Computed values

Formula  Symmetry  Case  Functional  Result  observed
Ca2Bi2O2Se3  C2/m  -  DFT (r2SCAN)  clamped-ion dielectric permittivity ε(∞) 9.40; lattice contribution to the permittivity ε_latt 36.5; refraction index 3.07; birefringence magnitude 1.133; R (below Eg) 0.258; electronic polarizability αe 36.5 Å³ per formula unit  -
Ga7AlO12  P-1  -  hybrid DFT (HSE06)  clamped-ion dielectric permittivity ε(∞) 3.51; refraction index 1.87; birefringence magnitude 0.031; R (below Eg) 0.092; electronic polarizability αe 22.5 Å³ per formula unit  -
K2Mg(CO3)2  R-3m  -  DFT (r2SCAN)  clamped-ion dielectric permittivity ε(∞) 2.47; lattice contribution to the permittivity ε_latt 3.80; refraction index 1.57; birefringence magnitude 0.152; R (below Eg) 0.050; electronic polarizability αe 10.4 Å³ per formula unit  -
α-KB3H8  -  -  DFT (r2SCAN)  clamped-ion dielectric permittivity ε(∞) 2.50; lattice contribution to the permittivity ε_latt 2.79; refraction index 1.58; birefringence magnitude 0.077; R (below Eg) 0.051; electronic polarizability αe 9.38 Å³ per formula unit  -
CsAgBr2  Cmcm  -  r2SCAN and r2SCAN+rVV10  clamped-ion dielectric permittivity ε(∞) 3.48; lattice contribution to the permittivity ε_latt 4.23; refraction index 1.87; birefringence magnitude 0.038; R (below Eg) 0.091; electronic polarizability αe 14.3 Å³ per formula unit  -
6H-perovskite Ba3MgSb2O9  -  using r2SCAN+D4 cell and atomic positions  DFT (r2SCAN)  clamped-ion dielectric permittivity ε(∞) 3.70  -
Li2O2  P-62m  -  DFT (r2SCAN)  clamped-ion dielectric permittivity ε(∞) 2.75; frequency of the lowest-lying optical mode 106 cm-1; highest Γ-point phonon frequency including LO–TO splitting 883 cm-1; inverse effective dielectric constant (1/ε∞ − 1/ε_0) 0.245  -
Na2CdGe2S6  Cc  -  DFT (r2SCAN)  clamped-ion dielectric permittivity ε(∞) 4.38; lattice contribution to the permittivity ε_latt 3.87; refraction index 2.09; birefringence magnitude 0.120; R (below Eg) 0.125; electronic polarizability αe 33.9 Å³ per formula unit  -
Ga2TeS2  I4_1md  -  hybrid DFT (HSE06)  clamped-ion dielectric permittivity ε(∞) 5.77; refraction index 2.40; birefringence magnitude 0.070; R (below Eg) 0.170; electronic polarizability αe 18.6 Å³ per formula unit  -
CaAl2O4  P63  -  hybrid DFT (HSE06)  clamped-ion dielectric permittivity ε(∞) 2.69; refraction index 1.64; birefringence magnitude 0.015; R (below Eg) 0.059; electronic polarizability αe 7.68 Å³ per formula unit  CaAl2O4 (P21/c): refractive index 1.643 (at 589 nm), size of the birefringence 0.02 (single crystal, at 589 nm)
epsilon-GaTe  -  -  hybrid DFT (HSE06)  clamped-ion dielectric permittivity ε(∞) 8.25; refraction index 2.87; birefringence magnitude 0.410; R (below Eg) 0.234; electronic polarizability αe 10.3 Å³ per formula unit  GaTe (C2/m): electronic permittivity 6.2
LiMgGeSi2N5  P21  -  DFT (r2SCAN)  clamped-ion dielectric permittivity ε(∞) 4.34; lowest Γ-point optical vibrational wavenumber 172 cm-1; highest Γ-point phonon frequency including LO–TO splitting 1064 cm-1  -
KCO2N5  P2_1/c  -  DFT (r2SCAN)  clamped-ion dielectric permittivity ε(∞) 2.48; lattice contribution to the permittivity ε_latt 1.93; refraction index 1.57; birefringence magnitude 0.341; R (below Eg) 0.050; electronic polarizability αe 9.96 Å³ per formula unit  -
Hg4OF6  P6_3mc  -  DFT (r2SCAN)  clamped-ion dielectric permittivity ε(∞) 4.33; lattice contribution to the permittivity ε_latt 11.7; refraction index 2.08; birefringence magnitude 0.077; R (below Eg) 0.123; electronic polarizability αe 19.8 Å³ per formula unit  -
Th2O(PO4)2  Cmce  -  hybrid DFT (HSE06)  clamped-ion dielectric permittivity ε(∞) 2.80; refraction index 1.67; birefringence magnitude 0.075; R (below Eg) 0.063; electronic polarizability αe 19.3 Å³ per formula unit  -
KAlAs2O7  P-1  -  DFT (r2SCAN)  clamped-ion dielectric permittivity ε(∞) 2.78; lattice contribution to the permittivity ε_latt 7.09; refraction index 1.67; birefringence magnitude 0.054; R (below Eg) 0.062; electronic polarizability αe 13.1 Å³ per formula unit  -